Computed values

Crystal	Space group	Case	Theory	Result
Mo4C3	C2/m	(201) surface	DFT (LDA)	specific surface energy 2.31 J/m²
orthorhombic MoTlO4	Cmmm	-	HSEsol	magnetic moment 0.17 μB/atom
trigonal ordered In0.875Ga0.125Se0.5S0.5	P3m1	at 2 GPa	DFT (LDA)	calculated smallest valence-to-conduction band gap at the same k-point 0.415 eV
AgF2	-	(010) film, about 11 Å thick	optB88-vdW	work function Φ 7.60 eV